Computed values

We ran DFT-r2SCAN on SrCa2O3 (space group P-3m1) and found that its phonon entropy Sph(50 K) is 4.8 J/(mol K), its phonon entropy Sph(100 K) is 28.2 J/(mol K), its phonon entropy Sph(200 K) is 87.0 J/(mol K), its phonon entropy Sph(298 K) is 135.0 J/(mol K), its phonon entropy Sph(600 K) is 231.0 J/(mol K) and its phonon entropy Sph(1000 K) is 306.0 J/(mol K).
When manganese tellurite (MnTeO3) (space group Pnma) is calculated with r2SCAN+U, the phonon entropy Sph(50 K) is 9.0 J/(mol K), the phonon entropy Sph(100 K) is 32.5 J/(mol K), the phonon entropy Sph(200 K) is 79.5 J/(mol K), the phonon entropy Sph(298 K) is 117.0 J/(mol K), the phonon entropy Sph(600 K) is 194.0 J/(mol K) and the phonon entropy Sph(1000 K) is 255.5 J/(mol K).
When Ba2ZnSnS5 (space group Cmc21) is calculated with r2SCAN+rVV10, the phonon entropy Sph(50 K) is 39.6 J/(mol K), the phonon entropy Sph(100 K) is 110.7 J/(mol K), the phonon entropy Sph(200 K) is 226.8 J/(mol K), the phonon entropy Sph(298 K) is 307.8 J/(mol K), the phonon entropy Sph(600 K) is 459.0 J/(mol K) and the phonon entropy Sph(1000 K) is 572.4 J/(mol K).
We ran r2SCAN+rVV10 on Ge₂O₃ (space group R-3) and found that its phonon entropy Sph(50 K) is 5.5 J/(mol K), its phonon entropy Sph(100 K) is 20.0 J/(mol K), its phonon entropy Sph(200 K) is 55.5 J/(mol K), its phonon entropy Sph(298 K) is 88.0 J/(mol K), its phonon entropy Sph(600 K) is 161.5 J/(mol K) and its phonon entropy Sph(1000 K) is 222.0 J/(mol K).
We ran r2SCAN+U on CaMoSiO₅ (space group C2/c) and found that its phonon entropy Sph(50 K) is 9.6 J/(mol K), its phonon entropy Sph(100 K) is 34.4 J/(mol K), its phonon entropy Sph(200 K) is 92.0 J/(mol K), its phonon entropy Sph(298 K) is 142.4 J/(mol K), its phonon entropy Sph(600 K) is 256.0 J/(mol K) and its phonon entropy Sph(1000 K) is 351.2 J/(mol K).
We ran r2SCAN+rVV10 on Ba₄SbAsO (space group I4mm) and found that its phonon entropy Sph(50 K) is 67.9 J/(mol K), its phonon entropy Sph(100 K) is 151.2 J/(mol K), its phonon entropy Sph(200 K) is 256.9 J/(mol K), its phonon entropy Sph(298 K) is 322.7 J/(mol K), its phonon entropy Sph(600 K) is 442.4 J/(mol K) and its phonon entropy Sph(1000 K) is 531.3 J/(mol K).
When AgHgF₄ (space group I4/mcm) is calculated with DFT-r2SCAN, the phonon entropy Sph(50 K) is 22.2 J/(mol K), the phonon entropy Sph(100 K) is 64.8 J/(mol K), the phonon entropy Sph(200 K) is 136.2 J/(mol K), the phonon entropy Sph(298 K) is 187.8 J/(mol K), the phonon entropy Sph(600 K) is 286.8 J/(mol K) and the phonon entropy Sph(1000 K) is 361.8 J/(mol K).
We ran DFT-r2SCAN on Na₄ScSbO₆ (space group C2) and found that its phonon entropy Sph(50 K) is 10 J/(mol K), its phonon entropy Sph(100 K) is 47 J/(mol K), its phonon entropy Sph(200 K) is 144 J/(mol K), its phonon entropy Sph(298 K) is 230 J/(mol K), its phonon entropy Sph(600 K) is 415 J/(mol K) and its phonon entropy Sph(1000 K) is 562 J/(mol K).
When Sr₇Y₆SF₃₀ (space group R-3) is calculated with DFT-r2SCAN, the phonon entropy Sph(50 K) is 79 J/(mol K), the phonon entropy Sph(100 K) is 299 J/(mol K), the phonon entropy Sph(200 K) is 766 J/(mol K), the phonon entropy Sph(298 K) is 1131 J/(mol K), the phonon entropy Sph(600 K) is 1848 J/(mol K) and the phonon entropy Sph(1000 K) is 2394 J/(mol K).
We ran DFT-r2SCAN on Zr₂Fe₃Si (space group P6₃/mmc) and found that its phonon entropy Sph(50 K) is 6.6 J/(mol K), its phonon entropy Sph(100 K) is 37.2 J/(mol K), its phonon entropy Sph(200 K) is 106.8 J/(mol K), its phonon entropy Sph(298 K) is 158.4 J/(mol K), its phonon entropy Sph(600 K) is 257.4 J/(mol K) and its phonon entropy Sph(1000 K) is 333.0 J/(mol K).
We ran DFT-r2SCAN on Ca₂PdO₄ (space group Pbam) and found that its phonon entropy Sph(50 K) is 4.9 J/(mol K), its phonon entropy Sph(100 K) is 23.8 J/(mol K), its phonon entropy Sph(200 K) is 76.3 J/(mol K), its phonon entropy Sph(298 K) is 124.6 J/(mol K), its phonon entropy Sph(600 K) is 231.0 J/(mol K) and its phonon entropy Sph(1000 K) is 317.1 J/(mol K).
When Rh₂Sn (space group Pnma) is calculated with DFT-r2SCAN, the phonon entropy Sph(50 K) is 11.1 J/(mol K), the phonon entropy Sph(100 K) is 37.8 J/(mol K), the phonon entropy Sph(200 K) is 79.8 J/(mol K), the phonon entropy Sph(298 K) is 107.7 J/(mol K), the phonon entropy Sph(600 K) is 158.7 J/(mol K) and the phonon entropy Sph(1000 K) is 196.8 J/(mol K).
We ran DFT-r2SCAN on Nd₃NiAlS₇ (space group P6₃) and found that its phonon entropy Sph(50 K) is 36 J/(mol K), its phonon entropy Sph(100 K) is 115 J/(mol K), its phonon entropy Sph(200 K) is 258 J/(mol K), its phonon entropy Sph(298 K) is 361 J/(mol K), its phonon entropy Sph(600 K) is 560 J/(mol K) and its phonon entropy Sph(1000 K) is 710 J/(mol K).
When gamma0-lithium magnesium orthosilicate (Li2MgSiO4) is calculated with DFT-r2SCAN, the phonon entropy Sph(50 K) is 3.2 J/(mol K), the phonon entropy Sph(100 K) is 17.6 J/(mol K), the phonon entropy Sph(200 K) is 62.4 J/(mol K), the phonon entropy Sph(298 K) is 108.0 J/(mol K), the phonon entropy Sph(600 K) is 217.6 J/(mol K) and the phonon entropy Sph(1000 K) is 312.0 J/(mol K).
We ran DFT-r2SCAN on ScFe₆Ge₄ (space group R-3m) and found that its phonon entropy Sph(50 K) is 20 J/(mol K), its phonon entropy Sph(100 K) is 90 J/(mol K), its phonon entropy Sph(200 K) is 228 J/(mol K), its phonon entropy Sph(298 K) is 326 J/(mol K), its phonon entropy Sph(600 K) is 509 J/(mol K) and its phonon entropy Sph(1000 K) is 648 J/(mol K).
When BiSbS₃ (space group Pnma) is calculated with r2SCAN+rVV10, the phonon entropy Sph(50 K) is 30.5 J/(mol K), the phonon entropy Sph(100 K) is 72.5 J/(mol K), the phonon entropy Sph(200 K) is 139.0 J/(mol K), the phonon entropy Sph(298 K) is 184.5 J/(mol K), the phonon entropy Sph(600 K) is 268.5 J/(mol K) and the phonon entropy Sph(1000 K) is 332.0 J/(mol K).
When KNa₂GaO₃ (space group Pnma) is calculated with DFT-r2SCAN, the phonon entropy Sph(50 K) is 13.3 J/(mol K), the phonon entropy Sph(100 K) is 50.4 J/(mol K), the phonon entropy Sph(200 K) is 122.5 J/(mol K), the phonon entropy Sph(298 K) is 177.8 J/(mol K), the phonon entropy Sph(600 K) is 288.4 J/(mol K) and the phonon entropy Sph(1000 K) is 375.2 J/(mol K).
When Ba₃Se₂S (space group Immm) is calculated with r2SCAN+rVV10, the phonon entropy Sph(50 K) is 40.8 J/(mol K), the phonon entropy Sph(100 K) is 109.2 J/(mol K), the phonon entropy Sph(200 K) is 201.6 J/(mol K), the phonon entropy Sph(298 K) is 259.2 J/(mol K), the phonon entropy Sph(600 K) is 362.4 J/(mol K) and the phonon entropy Sph(1000 K) is 438.0 J/(mol K).
When NaCuO (space group I4/mmm) is calculated with DFT-r2SCAN, the phonon entropy Sph(50 K) is 6.6 J/(mol K), the phonon entropy Sph(100 K) is 23.4 J/(mol K), the phonon entropy Sph(200 K) is 54.6 J/(mol K), the phonon entropy Sph(298 K) is 78.3 J/(mol K), the phonon entropy Sph(600 K) is 125.7 J/(mol K) and the phonon entropy Sph(1000 K) is 162.9 J/(mol K).
When Ba₂Mn₂As₂O (space group C2/m) is calculated with DFT-r2SCAN, the phonon entropy Sph(50 K) is 31.5 J/(mol K), the phonon entropy Sph(100 K) is 93.1 J/(mol K), the phonon entropy Sph(200 K) is 188.3 J/(mol K), the phonon entropy Sph(298 K) is 252.0 J/(mol K), the phonon entropy Sph(600 K) is 369.6 J/(mol K) and the phonon entropy Sph(1000 K) is 457.8 J/(mol K).
When AuP (space group Imma) is calculated with DFT-r2SCAN, the phonon entropy Sph(50 K) is 15.4 J/(mol K), the phonon entropy Sph(100 K) is 31.6 J/(mol K), the phonon entropy Sph(200 K) is 54.6 J/(mol K), the phonon entropy Sph(298 K) is 71.0 J/(mol K), the phonon entropy Sph(600 K) is 103.4 J/(mol K) and the phonon entropy Sph(1000 K) is 128.4 J/(mol K).
When MgTi₂O₂(PO₄)₂ (space group P2₁/c) is calculated with DFT-r2SCAN, the phonon entropy Sph(50 K) is 8 J/(mol K), the phonon entropy Sph(100 K) is 42 J/(mol K), the phonon entropy Sph(200 K) is 134 J/(mol K), the phonon entropy Sph(298 K) is 220 J/(mol K), the phonon entropy Sph(600 K) is 422 J/(mol K) and the phonon entropy Sph(1000 K) is 596 J/(mol K).
We ran r2SCAN+rVV10 on SrSnOTe (space group Pnma) and found that its phonon entropy Sph(50 K) is 25.6 J/(mol K), its phonon entropy Sph(100 K) is 63.6 J/(mol K), its phonon entropy Sph(200 K) is 116.4 J/(mol K), its phonon entropy Sph(298 K) is 152.0 J/(mol K), its phonon entropy Sph(600 K) is 218.4 J/(mol K) and its phonon entropy Sph(1000 K) is 268.8 J/(mol K).
When FeScF6 (space group R-3) is calculated with r2SCAN+U, the phonon entropy Sph(50 K) is 12.8 J/(mol K), the phonon entropy Sph(100 K) is 50.4 J/(mol K), the phonon entropy Sph(200 K) is 126.4 J/(mol K), the phonon entropy Sph(298 K) is 188.0 J/(mol K), the phonon entropy Sph(600 K) is 313.6 J/(mol K) and the phonon entropy Sph(1000 K) is 412.8 J/(mol K).